Calculated properties

[PBEsol+D3(BJ)] HgCd3SeTe3 (P3m1, #156): volume of the unit cell = 251.2 Å³, number of formula units Z = 1
[HSEsol] GaTaO4 (P2_1, #4): volume of the unit cell = 120.4 Å³, number of formula units Z = 2
[DFT (r2SCAN)] CaLaOsO6 (P312, #149): volume of the unit cell (9 atoms) = 131.3 Å³, volume per atom = 14.59 Å³
[r²SCAN+U] Li4AlSbO6 (C2): volume of the unit cell = 212.9 Å³, number of formula units Z = 2
[PET-OMat-S (machine-learned potential)] Pt4Al3GaGe4 (P-43m, #215): volume of the unit cell (12 atoms) = 216.2 Å³, volume per atom = 18.01 Å³
[DFT (PBEsol)] AlO (Imm2): volume of the unit cell = 117.4 Å³, number of atoms in the cell = 8
[r²SCANh] Sr2Ti3O8 (Cmmm): volume of the unit cell (26 atoms) = 300.8 Å³, volume per atom = 11.57 Å³
[DFT (PBEsol)] KBa2SbO (P4/mmm, #123): volume of the unit cell = 149.0 Å³, number of formula units Z = 1, volume per atom = 29.79 Å³
[DFT (r2SCAN)] BaBi2Ta2O9 (I4/mmm): volume of the unit cell (28 atoms) = 383.9 Å³
[DFT (PBEsol)] Cs2MgGeTe4 (I-42m, #121): volume of the unit cell (16 atoms) = 587.4 Å³
[r²SCAN+rVV10] C6H12FeN8O8 (P-1): volume of the unit cell = 327.9 Å³, number of atoms in the cell = 35
[PET-OMAD-S (machine-learned potential)] TiRu2Ge (P4/mmm): volume of the unit cell = 54.33 Å³, number of formula units Z = 1, volume per atom = 13.58 Å³
[PBEsol+D3(BJ)] MgCdTe2 (P3m1, #156): volume of the unit cell = 129.8 Å³, number of formula units Z = 1, volume per atom = 32.45 Å³
[r²SCAN+rVV10] BaNi (P63/mmc): volume of the unit cell (Z = 2) = 105.9 Å³
[vdW-DF3-opt2] In4PAs2Sb (P-42m, #111): volume of the unit cell (8 atoms) = 237.5 Å³
[hybrid DFT (HSE06)] BaCaSbH (P6_3mc, #186): volume of the unit cell = 262.5 Å³, number of formula units Z = 2
[DFT (PBEsol)] SrAu2Cu (R-3m, #166): volume of the unit cell (hexagonal axes, Z = 3) = 264.8 Å³, volume per atom = 22.07 Å³
[r²SCAN+rVV10] CsRbTe2 (Pmc2_1, #26): volume of the unit cell = 331.5 Å³, number of formula units Z = 2, volume per atom = 41.44 Å³
[DFT (r2SCAN)] Sc2RuAl3 (P6_3/mmc, #194): volume of the unit cell (Z = 2) = 206.0 Å³
[DFT (r2SCAN)] CuRuO3 (Im-3): volume of the unit cell = 400.8 Å³, number of atoms in the cell = 40
[DFT (LDA)] HgZnSe2 (P3m1, #156): volume of the unit cell = 99.34 Å³, number of formula units Z = 1
[hybrid DFT (HSE06)] NbMo4WCN5 (Pm, #6): volume of the unit cell (Z = 1) = 120.7 Å³
[DFT (PBEsol)] YNbO4 (P21): volume of the unit cell = 141.2 Å³, number of formula units Z = 2
[GFN1-xTB (tight binding)] hexagonal diamond Si (P63/mmc): volume of the unit cell (4 atoms) = 88.11 Å³